Pt<sub>2</sub>Ni<sub>2</sub>ZnCdO<sub>8</sub> (C222<sub>1</sub>) by r2SCAN+U → largest atomic moment 1.68 μB, magnetisation 0.00 T, lead of parallel spins over the best other order -2 meV per magnetic atom
TaCoB (Pmmn) by r²SCAN → largest atomic moment 1.15 μB, magnetisation 0.00 T, size of the spin polarisation at Fermi level 0.00 %, lead of parallel spins over the best other order -21 meV per magnetic atom
AlTiAs<sub>2</sub> (P3m1) by r2SCAN+rVV10 → largest atomic moment 1.01 μB, magnetisation 0.00 T, size of the spin polarisation at Fermi level 0.00 %, lead of parallel spins over the best other order -30 meV per magnetic atom
PdPt2Au (P4/mmm) by r²SCAN (remark: the magnetic order is undecided) → largest atomic moment 0.29 μB, magnetisation 0.14 T, size of the spin polarisation at Fermi level 36 %, lead of parallel spins over the best other order 1 meV per magnetic atom
cobalt borate phosphate (Cm) by r2SCAN+U → largest atomic moment 2.60 μB, magnetisation 0.00 T, lead of parallel spins over the best other order -7 meV per magnetic atom
Pd<sub>5</sub>CoNb<sub>2</sub> (P-4m2) by r²SCAN → largest atomic moment 1.62 μB, magnetisation 0.00 T, size of the spin polarisation at Fermi level 0.00 %, lead of parallel spins over the best other order -15 meV per magnetic atom
V<sub>5</sub>Sr<sub>3</sub>O<sub>12</sub> (Ia-3d) by r2SCAN+U → largest atomic moment 1.62 μB, magnetisation 0.32 T, lead of parallel spins over the best other order 19 meV per magnetic atom
GaZnMn<sub>6</sub>Nb<sub>4</sub> (P-3m1) by r²SCAN → largest atomic moment 3.00 μB, magnetisation 0.00 T, size of the spin polarisation at Fermi level 0.00 %, lead of parallel spins over the best other order -215 meV per magnetic atom
GaFeMn (P6<sub>3</sub>/mmc) by r²SCAN → largest atomic moment 3.49 μB, magnetisation 1.75 T, size of the spin polarisation at Fermi level 70 %, lead of parallel spins over the best other order 29 meV per magnetic atom
Fe<sub>2</sub>Ca<sub>3</sub>O<sub>7</sub> (P2<sub>1</sub>) by r²SCAN (remark: the magnetic order is undecided) → largest atomic moment 3.36 μB, magnetisation 0.00 T, lead of parallel spins over the best other order -1 meV per magnetic atom
Al<sub>8</sub>FeSi<sub>7</sub>O<sub>28</sub> (P1) by PBE0 (remark: the magnetic order is undecided) → largest atomic moment 3.09 μB, magnetisation 0.10 T
MnNb<sub>3</sub>P<sub>4</sub> (P-6m2) by r2SCAN+rVV10 (remark: the magnetic order is undecided) → largest atomic moment 3.34 μB, magnetisation 0.34 T, size of the spin polarisation at Fermi level 12 %, lead of parallel spins over the best other order 0.0 meV per magnetic atom
PbMn<sub>4</sub>As<sub>2</sub> (P6<sub>3</sub>/mmc) by SCAN → largest atomic moment 3.88 μB, magnetisation 0.00 T, size of the spin polarisation at Fermi level 0.00 %, lead of parallel spins over the best other order -141 meV per magnetic atom
Zn<sub>2</sub>NiTi<sub>3</sub> (P4/mmm) by r²SCAN → largest atomic moment 0.68 μB, magnetisation 0.19 T, size of the spin polarisation at Fermi level 6 %